compound & symmetry & method & result \\
\hline
AlScY$_2$N$_4$ & No. 65 & PET-OMAD-S (machine-learned potential) & conventional cell volume 197.8 Å³; number of atoms in the cell 16 \\
Pt5AgP & P4/mmm & r²SCAN+rVV10 & unit cell volume 107.3 Å³; number of formula units Z 1 \\
GeSiC$_2$ & No. 160 & LDA & unit cell volume (hexagonal axes) 136.5 Å³; number of atoms in the cell 12; volume per atom 11.37 Å³ \\
PbCdAg$_2$S$_2$Se$_2$ & No. 42 & r²SCAN-L & cell volume V 877.0 Å³; number of atoms in the cell 32; volume per atom 27.41 Å³ \\